DFT results

When rhombohedral Zr2RhCo (R-3m) is calculated with GGA-PBEsol, the unit-cell volume (hexagonal axes, Z = 3) is 197.6 Å³.
We ran r2SCAN+U on rhombohedral NaU3O8 (R-3) and found that its unit cell volume (hexagonal axes, 36 atoms) is 464.0 Å³.
We ran r²SCAN on cubic SrAg3Ti4O12 (Im-3) and found that its unit cell volume is 441.6 Å³, its number of atoms in the cell is 40 and its volume per atom is 11.04 Å³.
We ran r2SCAN+rVV10 on hexagonal U3VSb5 (P6_3/mcm) and found that its unit cell volume is 451.4 Å³, its number of formula units Z is 2 and its volume per atom is 25.08 Å³.
When TaReBe (Cmcm) is calculated with r²SCAN, the volume of the unit cell is 333.6 Å³, the number of formula units Z is 8 and the volume per atom is 13.90 Å³.
When hexagonal InGaTe3 (P6_3/mmc) is calculated with GGA-PBEsol, the cell volume is 314.9 Å³, the number of formula units Z is 2 and the volume per atom is 31.49 Å³.
When rhombohedral NbSiC2 (R3m) is calculated with PET-OMat-S (machine-learned potential), the volume of the conventional unit cell (hexagonal axes) is 149.7 Å³ and the number of atoms in the cell is 12.
When rhombohedral BeHgZn3S5 (R3m) is calculated with HSE, the conventional cell volume (hexagonal axes) is 597.5 Å³ and the number of atoms in the cell is 30.
When orthorhombic NaLiTe (Pnma) is calculated with r2SCAN+rVV10, the unit cell volume is 289.1 Å³ and the number of atoms in the cell is 12.
When rhombohedral SnGe3P4 (R-3m) is calculated with rev-vdW-DF2, the conventional cell volume (hexagonal axes) is 1109 Å³ and the number of formula units Z is 6.
When tetragonal AgSc2AsSe2 (I-4m2) is calculated with GGA-PBEsol, the cell volume is 321.9 Å³, the number of atoms in the cell is 12 and the volume per atom is 26.83 Å³.
When rhombohedral Mg2CdZnO4 (R-3m) is calculated with SevenNet-0 (machine-learned potential), the volume of the conventional unit cell (hexagonal axes) is 258.7 Å³, the number of atoms in the cell is 24 and the volume per atom is 10.78 Å³.
We ran B1WC on monoclinic Sn2Bi2Te5 (Cm) and found that its cell volume (Z = 2) is 603.6 Å³ and its volume per atom is 33.53 Å³.
We ran MACE-MPA-0 (machine-learned potential) on trigonal In3AlGa2Sb6 (P31m) and found that its unit cell volume (Z = 1) is 394.9 Å³.
When CdBe4S2Se3 (Imm2) is calculated with DFT-LDA, the volume of the conventional unit cell is 344.2 Å³, the number of atoms in the cell is 20 and the volume per atom is 17.21 Å³.
We ran GGA-PBE on monoclinic Mg10TlIn (C2) and found that its cell volume is 555.6 Å³, its number of formula units Z is 2 and its volume per atom is 23.15 Å³.